First-principles data

| Compound | Symmetry | Theory | Constant-pressure heat capacity at room temperature from a machine-learning potential [J/(mol K)] | experiment |
|---|---|---|---|---|
| Ti5N2 | C2/c, no. 15 | a learned potential, quasi-harmonic to first order, at constant pressure, without any electrons' part, on a structure that the potential relaxed and DFT didn't | 140.0 | - |
| LaAl2Ge2 | P-3m1, no. 164 | a learned potential, quasi-harmonic to first order, at constant pressure, on a structure that the potential relaxed and DFT didn't | 117.5 | - |
| HfGeO4 | I41/a | a learned potential, quasi-harmonic to first order, at constant pressure, without any electrons' part, on a structure that the potential relaxed and DFT didn't | 106.2 | - |
| MgP2N4 | R-3, no. 148 | a learned potential, quasi-harmonic to first order, at constant pressure, without any electrons' part, on a structure that the potential relaxed and DFT didn't | 97.3 | - |
| ordered Ta0.5Nb0.5N | P-6m2, no. 187 | a learned potential, quasi-harmonic to first order, at constant pressure, without any electrons' part, on a structure that the potential relaxed and DFT didn't | 36.6 | - |
| YGaO3 | P63cm, no. 185 | a learned potential, quasi-harmonic to first order, at constant pressure, on a structure that the potential relaxed and DFT didn't | 97.5 | - |
| La2InGa2 | Cmmm, no. 65 | a learned potential, quasi-harmonic to first order, at constant pressure, without any electrons' part, on a structure that the potential relaxed and DFT didn't | 123.5 | - |
| Zr6PdAs2 | P-62m, no. 189 | a learned potential, quasi-harmonic to first order, at constant pressure, without any electrons' part, on a structure that the potential relaxed and DFT didn't | 215.1 | - |
| aluminium oxide (Al2O3) | C2/m, no. 12 | a learned potential, quasi-harmonic to first order, at constant pressure, without any electrons' part, on a structure that the potential relaxed and DFT didn't | 79.0 | Al2O3 (phase not stated): heat capacity 79 J/(mol K) |
| ScAlCO | R-3m | a learned potential, quasi-harmonic to first order, at constant pressure, without any electrons' part, on a structure that the potential relaxed and DFT didn't | 70.8 | - |
| Be2GeO4 | R-3 | a learned potential, quasi-harmonic to first order, at constant pressure, on a structure that the potential relaxed and DFT didn't | 102.2 | - |
| K3Na9Bi4 | Pm-3m | a learned potential, quasi-harmonic to first order, at constant pressure, on a structure that the potential relaxed and DFT didn't | 418 | - |
| NaMn3AlO8 | R-3m | a learned potential, quasi-harmonic to first order, at constant pressure, without any electrons' part, on a structure that the potential relaxed and DFT didn't | 230 | - |
| ScNiCuGa | F-43m, no. 216 | a learned potential, quasi-harmonic to first order, at constant pressure, without any electrons' part, on a structure that the potential relaxed and DFT didn't | 97.2 | - |
| ZrNbO3N | P21, no. 4 | a learned potential, quasi-harmonic to first order, at constant pressure, on a structure that the potential relaxed and DFT didn't | 109.2 | - |
| aluminum antimonide (AlSb) | - | a learned potential, quasi-harmonic to first order, at constant pressure, without any electrons' part, on a structure that the potential relaxed and DFT didn't | 45.4 | heat capacity 46.4 J/(mol K) (zincblende, 298.15 K) |